CaIn<sub>6</sub>Sn<sub>5</sub> (space group Immm, No. 71) / r²SCAN / imaginary part of the dielectric constant due to interband transitions at 3 eV 8.1 / imaginary part of the dielectric constant due to interband transitions at 5 eV 1.8
CdGaSbS (space group R3m, No. 160), neutral v<sub>Cd</sub>, cadmium-rich environment / r2SCAN+rVV10 / formation energy without structural relaxation 2.43 eV / total magnetic moment change ΔM 0.0 μ_B
C<sub>10</sub>H<sub>8</sub>B<sub>2</sub>N<sub>4</sub>F<sub>4</sub> (space group C2/m, No. 12) / r2SCAN+rVV10 / rigidity modulus 6.7 GPa / Young's modulus E 17.7 GPa / ν 0.31 / ρ<sub>calc</sub> 1.78 g cm⁻³ / inverse volume compressibility 14.4 GPa / universal anisotropy index A^U 10
SrAs2O6 (space group C2/m), on the lattice of SrV2O6 / PBEsol / min. optical phonon freq. at Γ (imag. as negative) 82.78 cm-1 / direction-averaged optical dielectric constant 3.897 / static refractive index n(0) averaged over directions 1.974
Ta4C2N (space group R-3m) / r²SCAN / C<sub>abs</sub>/V of a small sphere in water (400–700 nm) 14 μm²/μm³ / C<sub>abs</sub>/V of a small sphere in water (700–1350 nm) 5.8 μm²/μm³
ZrTaNb<sub>4</sub>N<sub>6</sub> (space group P3m1, No. 156), W<sub>Nb</sub> (site 4 of 4), substitution level 1/16 / HSE06 / substitutional energy 2.39 eV
TlAs<sub>2</sub>O<sub>6</sub> (space group P-31m, No. 162), T = 300 K / r²SCAN / cubic force at classical thermal amplitudes (% of harmonic) 12 / percent 4-phonon contribution to τ⁻¹ of heat-carrying phonons 5 / percentage contribution of tunneling to thermal conductivity 6
RbCd(SO<sub>4</sub>)<sub>2</sub> (space group P-3, No. 147) / r²SCAN / density of states at the Fermi level 0.68 per eV per atom
Na<sub>2</sub>GeTeO<sub>6</sub> (space group P-31c, No. 163), electrons as charge carriers / r2SCAN + spin-orbit coupling / S (600 K, doping 1e+18 cm⁻³) -490 μV K⁻¹ / S (600 K, doping 1e+19 cm⁻³) -295 μV K⁻¹ / S (600 K, doping 1e+20 cm⁻³) -125 μV K⁻¹
CoBr2 (space group P-3m1) / r2SCAN+rVV10 / cell volume per atom 24.2 Å³ per atom
ScTaSn (space group P4/nmm, No. 129) / r²SCAN / D(E<sub>F</sub>) with spin-orbit interaction 0.65 per eV per atom
Sc<sub>4</sub>CBr<sub>4</sub>Cl (space group C2/m, No. 12) / r2SCAN+rVV10 / Bader partial charge averaged over Sc sites 1.59 e / Bader partial charge averaged over C sites -2.50 e / Bader partial charge averaged over Br sites -0.76 e / Bader partial charge averaged over Cl sites -0.84 e
Ba<sub>3</sub>Sc<sub>4</sub>O<sub>9</sub> (space group R-3m, No. 166), Sc<sub>i</sub> / HSE06 / (2+/3+) charge transition level above the VBM 4.01 eV / (2+/3+) charge transition level below the CBM 0.94 eV / acceptor ionization energy (−/0) 4.62 eV / (−/0) charge transition level below the CBM 0.34 eV
YMnC<sub>2</sub> (space group Amm2, No. 38) / r²SCAN / second-order elastic constant C<sub>11</sub> 193 GPa / second-order elastic constant C<sub>12</sub> 46.9 GPa / second-order elastic constant C<sub>13</sub> 67.1 GPa / second-order elastic constant C<sub>22</sub> 369 GPa / second-order elastic constant C<sub>23</sub> 118 GPa / second-order elastic constant C<sub>33</sub> 320 GPa
lead hydroxychloride (space group C2/m, No. 12), p-type transport / r2SCAN + spin-orbit coupling / peak τ-scaled power factor σS²/τ at 300 K 11 ×10¹⁰ W/(m K² s) / peak τ-scaled power factor σS²/τ at 600 K 20 ×10¹⁰ W/(m K² s) / peak τ-scaled power factor σS²/τ at 900 K 26 ×10¹⁰ W/(m K² s)
Na<sub>2</sub>CuCrF<sub>7</sub> (space group Pnma, No. 62) / r2SCAN+U / electron density-of-states effective mass 21 m_e / 300 K effective density of conduction-band states N<sub>C</sub> 2.4e+21 cm^-3 / energy separation to the next conduction band of the same spin 0.00 eV / hole DOS mass m<sub>dh</sub> 22 m_e / effective valence band density of states (300 K) 2.5e+21 cm^-3 / splitting between the top valence band and the next same-spin band 0.00 eV
CoMn<sub>2</sub>Te<sub>4</sub> (space group C2/m, No. 12) / r²SCAN / cell volume per atom 23.6 Å³ per atom
orthorhombic intermetallic ScTaNi₂Pt₄ (space group Pmm2, #25) / r²SCAN / resistivity × MFP, worst axis 26.4 ×10⁻¹⁶ Ω m²
ZnNiF<sub>6</sub> (space group R-3, No. 148) / r2SCAN+U shifted to the HSE06 gap / static refractive index n(0) 1.93 / high-frequency dielectric constant 3.74 / optical constant n at 589 nm 2.05 / long-wavelength birefringence 0.038 / birefringence Δn at 589 nm 0.049 / Abbe's number 10
reidite (zirconium silicate) (space group I4<sub>1</sub>/a, No. 88), v<sub>Zr</sub> / r2SCAN with HSE06 band edges / ZPL position for electron capture by a center of charge -3 3.68 eV / Franck–Condon relaxation energy on electron trapping by the -3 charge state 1.41 eV / average vibrational quantum for electron capture by a centre of charge -3 73 meV / Huang–Rhys factor S (lower bound, electron capture, q = -3) 19.3 / classical electron capture barrier for charge state -3 0.91 eV / PL band maximum ħω_max for radiative capture of a CBM electron in charge state -3 2.26 eV
TiCoAgAl (space group P4mm, No. 99), (110) surface, 8.0 Å thick film / PET-OMat-S (machine-learned potential) / surface formation energy 1.40 J/m2
wurtzite aluminum arsenide / r²SCAN / bulk modulus 76 GPa; vs experiment: AlAs (zincblende, F-43m): bulk modulus = 77 GPa
C<sub>13</sub>H<sub>15</sub>ClO (space group P-1, No. 2) / r2SCAN+rVV10 / electron band mass 5.70 m_e
Sc<sub>4</sub>GaSbO (space group Cmcm, No. 63) / r²SCAN / Sc 3d PDOS per atom integrated over occupied states 1.8 / normalized first moment of the occupied Sc 3d projected density of states about E<sub>F</sub> -2.30 eV / Ga 4s PDOS per atom integrated over occupied states 1.3 / normalized first moment of the occupied Ga 4s projected density of states about E<sub>F</sub> -6.49 eV / Ga 4p PDOS per atom integrated over occupied states 2.9 / normalized first moment of the occupied Ga 4p projected density of states about E<sub>F</sub> -1.77 eV